Formula & Symmetry & Functional & Shear modulus [GPa] & Elastic modulus (E) [GPa] & Poisson's ratio σ & Density [g/cm³] & Hydrostatic bulk modulus [GPa] & Universal anisotropic index \\
\hline
AuRhS2 & R-3m & DFT (r2SCAN) & 36.4 & 98.8 & 0.36 & 7.96 & 107 & 2.0 \\